C4H6N10 [P2_1/c] | r2SCAN+rVV10 | effective mass of holes at 12° to the a-axis: 2.1 mₑ | m*_h,b: 4.9 mₑ | hole effective mass at 12° from the c* axis: 12 mₑ
Pnma IrGe (011) grown on F-43m TaRuSb (110) | r2SCAN+rVV10 (remark: this method failed a lab check: work of separation) | separation work: 2.88 J/m²
1L-Bi2Se3/Hf (0001) | r2SCAN+rVV10 with HSE06 band edges (remark: the sheet didn't stay whole; this method failed a lab check: a barrier's change between two contacts, against spectra) | Φ_Bp: 1.62 eV
AgMg2GaSe4 [I-42m] | DFT-HSE06 | ω_max(Γ) in HSE06 without LO-TO splitting: 279 cm^-1 | HSE06 I_IR of the most intense line: 695 km/mol per formula unit | HSE06 total integrated infrared absorption intensity per unit volume: 8.73 km/mol per Å³ | strongest IR line intensity normalized to the sum of all IR intensities, calculated with HSE06: 39 % | ν (strongest IR line, HSE06): 277 cm^-1
CaLi2In [Fm-3m] | WC | enthalpy of formation: -0.31 eV atom⁻¹
MnFe5Co6 [Immm], neutral Mn antisite on the Co site (Mn_{Co}) (next to 6 Fe and 2 Mn), 24-atom supercell, referenced to the pure elements | DFT-r2SCAN | ΔE_f: 1.22 eV
Rh2PdPt [P4mm] | DFT-r2SCAN | absorption cross section per unit volume of a small sphere in water from 400 to 700 nm: 7.7 μm²/μm³ | absorption cross section per unit volume of a small sphere in water from 700 to 1350 nm: 1.5 μm²/μm³
CaYCuTe2Se [Cmcm] | r2SCAN + SOC (remark: The undoped crystal's own electrons and holes change the coefficient by 10 μV/K or more up to 10¹⁹ per cm³ at 900 K, and the second set's often at heavier doping and lower temperature too. Those values hang on the gap, and on giving electrons and holes the same relaxation time. r2SCAN usually makes a gap too narrow. HSE06 gives these bands a gap of 1.01 eV) | undoped electrical conductivity over relaxation time along the a axis at 600 K: 0.0061 ×10¹⁸ per Ω m s | undoped electrical conductivity over relaxation time along the a axis at 900 K: 0.11 ×10¹⁸ per Ω m s | σ_bb/τ at zero doping and T = 600 K: 0.0033 ×10¹⁸ per Ω m s | σ_bb/τ at zero doping and T = 900 K: 0.059 ×10¹⁸ per Ω m s | σ_c/τ (undoped, 600 K): 0.0033 ×10¹⁸ per Ω m s | σ_c/τ (undoped, 900 K): 0.048 ×10¹⁸ per Ω m s
P in place of Si at the interface of SiO2 on Si(110), graded model, 1.59×10¹⁴ per cm² | DFT-r2SCAN (remark: a nearly equal site gives another shift; energies inside the oxide are probably several eV too high; an idealized interface; this method failed its lab check) | energy of the substitutional solute deep inside the Si region, relative to the primary interface site: 0.01 eV | ΔE vs. main interface site (Si site, atomic layer 5 of Si): 0.02 eV | dopant energy on the Si lattice site in the second Si atomic layer from the interface, relative to the primary interface site: 0.00 eV | energy with respect to the main interfacial site when replacing Si in the first atomic layer of silicon: 1.13 eV | substitutional impurity energy on the silicon site in the bulk region of SiO2, referenced to the principal interface site: 4.83 eV | substitutional impurity energy on the oxygen site in the bulk region of SiO2, referenced to the principal interface site: 1.07 eV
Ta2Zn3Ge [P6_3/mmc] | DFT-r2SCAN | absorption cross section per unit volume of a small sphere in water from 400 to 700 nm: 12 μm²/μm³ | absorption cross section per unit volume of a small sphere in water from 700 to 1350 nm: 4.4 μm²/μm³
ZrTi5N6 [P-3m1] | PET-OMAD-S (machine-learned potential) | C44: 193.7 GPa | polycrystalline Poisson's ratio ν (Hill average): 0.253 | polycrystalline longitudinal elastic wave velocity v_l: 8.942 km s⁻¹ | aggregate shear-wave velocity V_S: 5.139 km s⁻¹ | Debye characteristic temperature from elastic data: 797.1 K
AgCdInSe3 [Cm] | r2SCAN+rVV10 | enthalpy of formation: -0.56 eV atom⁻¹
Ca2ZnIn [P4/mmm] | DFT-r2SCAN | nearest-neighbour Ca–In distance: 3.26 Å | nearest-neighbour Ca–Zn distance: 3.26 Å
V2Co3Ni [Cmmm] | DFT-PBEsol | lowest zone-center optical phonon frequency (negative if imaginary): 149.5 cm^-1
CaGeN2 [Pna2_1] | r2SCAN + SOC | spin-splitting energy ΔE (VB): 2 meV | energy separation of the spin-split conduction bands: 0.00 meV
NiAs-type PtSn [P6_3/mmc] | DFT-r2SCAN | total e–ph coupling constant: 0.37 | percentage of the electron-phonon coupling constant λ from the three lowest branches: 51 % | superconducting critical temperature T_c: 0.00 K | superconducting critical temperature T_c (anisotropic calculation): 0.12 K | electronic heat capacity coefficient renormalised by electron-phonon coupling: 2.2 mJ/(K² mol of formula units) | Fermi-level density of states g(E_F) summed over spin: 0.34 per eV per atom; vs expt.: superconducting temperature 0.37 K (B8_1)
Y4SbS2 [Cmcm] | DFT-r2SCAN | elastic tensor component C44: 33.7 GPa | elastic tensor component C55: 46.1 GPa | elastic tensor component C66: 69.2 GPa
indium sulfoiodide [R3m] | r2SCAN+rVV10 | G: 14 GPa | Young's modulus E: 35 GPa
a-La2O3, Y incorporated on the La site (Y_{La}), average over sites | DFT-r2SCAN (remark: the same calculation in HSE06 failed its lab check; a learned potential made the glass) | (+/0) level relative to the valence band maximum: 0.04 eV | (0/-) level relative to the valence band maximum: 3.45 eV
K2LiVBr6 [C2/m] | r2SCAN+U+rVV10 | average QTAIM charge of K: 0.87 e | average QTAIM charge of Li: 0.90 e | average QTAIM charge of V: 1.63 e | average QTAIM charge of Br: -0.71 e
ordered W0.5Mo0.5GeSi [P4/mmm] | PET-OMAD-S (machine-learned potential) | isotropic shear modulus μ (Hill approximation): 147.3 GPa | E_Hill: 352.3 GPa | C11: 350.5 GPa | C12: 113.8 GPa | C13: 94.08 GPa | C33: 436.4 GPa
Cu6Ge5 [C2/c] | DFT-r2SCAN | atomic volume: 14.8 Å^3/atom
LaY2GaC [P4/mmm] | DFT-r2SCAN | average QTAIM charge of La: 1.35 e | average QTAIM charge of Y: 1.57 e | average QTAIM charge of Ga: -2.21 e | average QTAIM charge of C: -2.27 e
Ge2As2Se5 [P-3m1], free holes | r2SCAN + SOC (remark: The undoped crystal's own electrons and holes change the coefficient by 10 μV/K or more up to 10¹⁹ per cm³ at 600 K and up to 10¹⁹ at 900 K, and the second set's often at heavier doping and lower temperature too. Those values hang on the gap, and on giving electrons and holes the same relaxation time. r2SCAN usually makes a gap too narrow. HSE06 gives these bands a gap of 0.70 eV) | peak relaxation-time-normalized power factor at 300 K: 28 ×10¹⁰ W/(m K² s) | peak relaxation-time-normalized power factor at 600 K: 65 ×10¹⁰ W/(m K² s) | peak relaxation-time-normalized power factor at 900 K: 86 ×10¹⁰ W/(m K² s)
Sr2PdSn6 [Amm2] | DFT-r2SCAN | V_zz(Pd): -4.83 ×10²¹ V/m² | Pd-site field-gradient asymmetry parameter: 0.27 | unsigned quadrupole coupling constant (QCC) of Pd: 77.0 MHz | Pd NQR frequency ν_NQR (highest line): 22.8 MHz
LaPO4 [Cmcm] | DFT-r2SCAN | first moment of the normalized lanthanum partial phonon density of states: 137 cm^-1 | first moment of the normalized phosphorus partial phonon density of states: 643 cm^-1 | first moment of the normalized oxygen partial phonon density of states: 485 cm^-1
ZnGaAlTe4 [I-4], at 600 K | r2SCAN+rVV10 | a-axis lattice thermal conductivity of a single 100 nm grain: 1.7 W m⁻¹ K⁻¹ | lattice thermal conductivity along the b axis within a single 100 nm grain: 1.7 W m⁻¹ K⁻¹ | c-axis κ_ph within one 100 nm crystallite: 1.9 W m⁻¹ K⁻¹
BaTaF6 [R-3] | DFT-r2SCAN | atomic volume: 14.8 Å^3/atom
BaSr2InN [P4/mmm] | r2SCAN+rVV10 | enthalpy of formation: -0.60 eV atom⁻¹
C26H22O10 [P-1] | r2SCAN+rVV10 | atomic volume: 9.6 Å^3/atom
Mg14TiVO16 [P4/mmm] | r2SCAN+U | energy separation to the next valence band of the same spin: 0.05 eV
ordered Y2Se2.5Te0.5 [C2/m], neutral Se monovacancy (V_{Se}) (site 2 of 3), 30-atom supercell, referenced to the pure elements | DFT-HSE06 (remark: doubtful: it includes the strain energy of another functional's geometry) | ΔE_f: 3.41 eV